DFT results

| Compound | Space group | Functional | Result |
|---|---|---|---|
| BeLiVO4 | #82 | r2SCAN | volume of the conventional unit cell 154.0 Å³; number of atoms in the cell 14; volume per atom 11.00 Å³ |
| Pd2Te7 | #148 | r2SCAN+rVV10 | cell volume (hexagonal axes) 713.3 Å³; number of formula units Z 3 |
| GeRuO3 | #8 | r2SCAN | conventional cell volume 1408 Å³; number of formula units Z 28; volume per atom 10.06 Å³ |
| MnMoSi2 | #4 | MACE-MPA-0 (machine-learned potential) | volume of the unit cell 108.5 Å³; number of formula units Z 2; volume per atom 13.56 Å³ |
| SiB6 | Pm-3m | MS2 | volume of the conventional unit cell (7 atoms) 69.51 Å³; volume per atom 9.930 Å³ |
| Sc6Zn5Si | #65 | r2SCAN | unit cell volume 439.8 Å³; number of atoms in the cell 24; volume per atom 18.32 Å³ |
| Ba2SnTiO6 | #225 | PBEsol | cell volume 534.8 Å³; number of formula units Z 4 |
| Co3NiSi8 | #12 | r2SCAN | unit-cell volume (24 atoms) 301.7 Å³ |
| ordered HgS0.5Te0.5 | #156 | SevenNet-0 (machine-learned potential) | unit-cell volume (4 atoms) 128.1 Å³ |
| IrPb | #194 | PBE | cell volume V (4 atoms) 86.64 Å³; volume per atom 21.66 Å³ |
| RhInSb2 | P21/c | r2SCAN+rVV10 | cell volume V (80 atoms) 1858 Å³ |
| RbCrF3 | #12 | HSE06 | volume of the unit cell 373.7 Å³; number of formula units Z 4 |
| Ba7Ru4O15Br2 | #166 | r2SCAN | unit-cell volume (hexagonal axes, Z = 3) 1551 Å³ |
| Pd3Se2 | #155 | PET-OMat-S (machine-learned potential) | unit cell volume (hexagonal axes) 290.5 Å³; number of atoms in the cell 15 |
| LaSb2O4Br | #123 | r2SCAN+D3(BJ) | unit-cell volume (Z = 1) 136.7 Å³; volume per atom 17.09 Å³ |
| VMoSi4C6 | #156 | PET-OMat-S (machine-learned potential) | cell volume V 132.8 Å³; number of atoms in the cell 12; volume per atom 11.07 Å³ |
| AuAgIn4 | #123 | r2SCAN | volume of the conventional unit cell (Z = 1) 142.9 Å³ |
| BaCaTe2 | P4/mmm | MS-B86bl | unit cell volume 159.2 Å³; number of formula units Z 1 |
| Mn3GeO5 | #113 | PBE+U | unit cell volume (18 atoms) 229.5 Å³ |
| Nb2InB3 | #65 | r2SCAN | conventional cell volume 304.1 Å³; number of atoms in the cell 24 |
| Ti3NiO | Cmcm | r2SCAN | volume of the unit cell 252.2 Å³; number of atoms in the cell 20; volume per atom 12.61 Å³ |
| Al24SnGe4TcO48 | #5 | r2SCAN | cell volume V (156 atoms) 1572 Å³ |
| Al3P2As | #156 | PBE | cell volume V (Z = 1) 130.7 Å³ |
| Ta4Mo5 | #139 | r2SCAN | cell volume V 298.3 Å³; number of formula units Z 2; volume per atom 16.57 Å³ |
| CrMn3Ni2 | #38 | MEAM (force field) | unit cell volume 143.1 Å³; number of atoms in the cell 12 |
| antiperovskite Sr3SnO | - | HSE06 | volume of the unit cell (Z = 1) 136.3 Å³ |
| gallium vanadate (GaVO4) | #63 | PBEsol | unit cell volume 275.9 Å³; number of formula units Z 4; volume per atom 11.49 Å³ |
| ordered Hf0.5Zr0.5Co2 | #216 | r2SCAN-L | cell volume V (24 atoms) 320.3 Å³ |
| Sr3V2O8 | R-3m | HSEsol | cell volume V (hexagonal axes, Z = 3) 531.2 Å³ |
| Ba2MgAu | #38 | MACE-MPA-0 (machine-learned potential) | cell volume (8 atoms) 303.9 Å³; volume per atom 37.99 Å³ |
| ZrSi5C2Ge4 | #8 | PBE | volume of the conventional unit cell 447.0 Å³; number of formula units Z 2 |
| CuMgVO4 | #63 | r2SCAN | volume of the conventional unit cell 307.2 Å³; number of atoms in the cell 28 |